Simulation summary

P4/mbm Nb3Si2(100) on Im-3m Mo(110) was studied in r²SCAN+rVV10, where its work of separation (WoS) equals 4.28 J m-2, its minimum interfacial distance equals 2.33 Å and its V_CPD equals -1.27 eV. Pnnm InS(100) on I41/amd TiO2(101) was studied in r²SCAN+rVV10, where its work of separation (WoS) equals 0.293 J m-2, its minimum interfacial distance equals 2.74 Å and its dipole-induced potential shift at the interface equals -0.704 eV. Within r²SCAN+rVV10, rhombohedral Bi2Te3(0001) on fergusonite NdNbO4(010) is found to have a work of separation (WoS) of 0.343 J m-2, a minimum interfacial distance of 3.22 Å and a dipole-induced potential shift at the interface of -0.0935 eV. I-42d MgGeP2(001) on P-1 Nb2Se9(001) was studied in r²SCAN+rVV10, where its work of separation (WoS) equals 1.13 J m-2, its minimum interfacial distance equals 2.22 Å and its dipole-induced potential shift at the interface equals -0.32 eV. Within r²SCAN+rVV10, tetragonal Zr3GeO8(101) on hexagonal MoTe2(0001) is found to have a work of separation (WoS) of 0.49 J m-2, a minimum interfacial distance of 3.03 Å and a dipole-induced potential shift at the interface of 0.19 eV. Within r²SCAN+rVV10, P-4m2 Ga2AsP(100) [zincblende (110)] on P63/mmc BN(0001) is found to have a work of separation (WoS) of 0.267 J m-2, a minimum interfacial distance of 3.40 Å and a dipole-induced potential shift at the interface of 0.195 eV. tetragonal InGaSb2(001) [zincblende (100)] on tetragonal PtS(110) was studied in r²SCAN+rVV10, where its work of separation (WoS) equals 1.57 J m-2, its minimum interfacial distance equals 2.49 Å and its dipole-induced potential shift at the interface equals -1.33 eV. Fm-3m SrS(100) on P63/mmc LaSeF(10-10) was studied in r²SCAN+rVV10, where its work of separation (WoS) equals 0.669 J m-2, its minimum interfacial distance equals 2.33 Å and its dipole-induced potential shift at the interface equals -0.404 eV.